First-principles data

[r²SCAN shifted to the HSE06 gap] PbUV₂O₉ [P2₁/c]: principal refractive index at 589 nm (axis nearly normal to the ab plane) = 2.12, refractive index at 589 nm for light polarized along b = 2.13, index of refraction at 9° to the a-axis for a wavelength of 589 nm = 2.19
[DFT-r2SCAN] CaRh₂Ga₂ [P4/mbm]: zz component of the Ga electric-field-gradient tensor in its principal axis system = 4.03 ×10²¹ V/m², Ga quadrupolar asymmetry parameter ηQ = 0.96, magnitude of the Ga quadrupole coupling constant = 16.7 MHz, highest Ga NQR frequency = 9.53 MHz
[DFT-r2SCAN] ScAu₅ [Cmmm]: real permittivity ε′ at 633 nm = -5.4, imaginary part of the dielectric constant at a wavelength of 633 nm = 12
[DFT-HSE06] La₃SbTe₂ [Immm]: calculated band gap = 0.00 eV